Simulation summary

| Formula | Symmetry | Method | Result |
|---|---|---|---|
| monoclinic AgGa2S3I | Cm | GGA-PBEsol | unit cell volume (14 atoms) 333.7 Å³ |
| tetragonal Hf2Pt2InSb | I-42d | r²SCAN | unit cell volume 511.9 Å³; number of atoms in the cell 24; volume per atom 21.33 Å³ |
| monoclinic CsBiN | C2/m | r²SCAN | unit cell volume (Z = 4) 455.2 Å³; volume per atom 37.94 Å³ |
| trigonal NiTiAl2 | P3m1 | optB88-vdW | unit cell volume 59.16 Å³; number of formula units Z 1 |
| cubic Cu6NBr3 | Fm-3m | GGA-PBEsol | unit cell volume 658.7 Å³; number of formula units Z 4 |
| ZrRu3C | Pm-3m | SevenNet-0 (machine-learned potential) | unit cell volume 69.03 Å³; number of formula units Z 1 |
| Ti2Ru3RhAl2 | P4/mmm | r²SCAN | unit cell volume (Z = 1) 110.8 Å³ |
| orthorhombic K2Zn5As4 | Cmcm | r²SCAN | unit cell volume (Z = 4) 944.7 Å³ |
| trigonal Ge2Fe2O5 | P-3m1 | vdW-DF | unit cell volume (9 atoms) 113.9 Å³ |
| tetragonal V8Au | I4/mmm | PET-OMat-S (machine-learned potential) | unit cell volume (Z = 2) 250.6 Å³ |
| tetragonal MoPdSi2 | P4/mmm | PET-OMat-S (machine-learned potential) | unit cell volume 56.69 Å³; number of atoms in the cell 4 |
| HSbTe2 | C2/m | PET-OMat-S+D3(BJ) (machine-learned potential) | unit cell volume 431.4 Å³; number of formula units Z 4; volume per atom 26.96 Å³ |
| TiIr5 | Cmmm | PET-OMat-S (machine-learned potential) | unit cell volume 175.0 Å³; number of formula units Z 2 |
| trigonal MoSSe | P-3m1 | rev-vdW-DF2 | unit cell volume 117.5 Å³; number of atoms in the cell 6; volume per atom 19.58 Å³ |
| rhombohedral CaCdC2O6 | R-3 | GGA-PBEsol | unit cell volume (hexagonal axes, 30 atoms) 355.1 Å³ |
| rhombohedral Ga2AlBP4 | R3m | GGA-PBEsol | unit cell volume (hexagonal axes) 432.4 Å³; number of atoms in the cell 24 |
| chalcopyrite ZnSnAs2 | - | r2SCAN+rVV10 | unit cell volume 399.5 Å³; number of atoms in the cell 16 |
| HfTa3Ga2 | Fmm2 | r²SCAN | unit cell volume (Z = 4) 415.2 Å³ |
| CuAl2-type Ta2Ni | - | r²SCAN | unit cell volume (Z = 4) 185.2 Å³ |
| tetragonal ScMgRh4In2 | P4/mmm | r²SCAN | unit cell volume 127.6 Å³; number of atoms in the cell 8 |
| rhombohedral V2CoNiSi2 | R3m | GGA-PBEsol | unit cell volume (hexagonal axes) 234.8 Å³; number of atoms in the cell 18; volume per atom 13.04 Å³ |
| orthorhombic Hf3Nb5C8 | Amm2 | GGA-PBE | unit cell volume (32 atoms) 374.4 Å³ |
| FePd3 | P4/mmm | OFR2 | unit cell volume (Z = 1) 56.25 Å³; volume per atom 14.06 Å³ |
| MgSiO3 orthopyroxene | - | r²SCAN | unit cell volume (80 atoms) 831.2 Å³; volume per atom 10.39 Å³ |